crystal & symmetry & system & theory & remark & result \\
\hline
ZnNbTa & Cmme & - & r2SCAN & - & mass per unit volume 11.1 g/cm³ \\
MoB2 & P63/mmc & - & r2SCAN & - & real part of the dielectric constant at a wavelength of 633 nm -3.6; Im(ε) at 633 nm 15 \\
lizardite-1T (Mg₃Si₂O₉H₄) & - & n-type carriers & HSE06 + spin-orbit coupling & - & maximum PF/τ at 300 K 3.0 ×10¹⁰ W/(m K² s); maximum PF/τ at 600 K 8.2 ×10¹⁰ W/(m K² s); maximum PF/τ at 900 K 15 ×10¹⁰ W/(m K² s) \\
RhMnNbTi & P4mm & - & r2SCAN & - & per-atom electron population of the occupied Rh(4d) states 8.3; barycentre of the filled part of the Rh 4d band referenced to the Fermi energy -3.33 eV \\
Ga₂Pt₄Nb₃ & C2/m & - & r2SCAN & metallic, and in good metals electrons carry most of the heat & Pugh ratio (K/G) 2.68; longitudinal sound velocity 4.90 km s⁻¹; shear wave velocity 2.45 km s⁻¹; Debye velocity 2.75 km s⁻¹; ΘD 327 K; κ_min 0.87 W/(m K) \\
Al₂Mo₂V₅ & P1̄ & - & r2SCAN & - & elastic modulus c44 46.5 GPa; elastic modulus c55 69.1 GPa; elastic modulus c66 53.9 GPa; elastic modulus c15 13.3 GPa \\
CoNbHf₂ & P4/mmm & - & r2SCAN & - & magnetic moment 0.21 Bohr magnetons per atom \\
TiCrO₃ & P1̄ & - & r²SCAN+U & - & largest atomic magnetic moment 2.44 μ_B; saturation magnetization 0.00 T; E(lowest non-FM order) − E(FM) -14 meV per magnetic atom \\
PbNb₁₀Si & C2/m & - & HSE12s & - & average DOS within approximately ±0.4 eV of the Fermi level 0.635 states/eV per atom \\
Pd₂UGe₂ & I4/mmm & - & r2SCAN & - & magnetic moment 0.00 Bohr magnetons per atom \\
AgLaTe₂ & P2₁/c & - & r²SCAN+rVV10 & - & nearest-neighbour bond length d(Ag–Te) 2.79 angstrom; nearest-neighbour bond length d(La–Te) 3.17 angstrom \\
TaYN₂(101̄0) surface & R3̄m & t_film = 4.6 Å & r2SCAN & - & average DOS within approximately ±0.2 eV of the Fermi level 0.224 states/eV per atom \\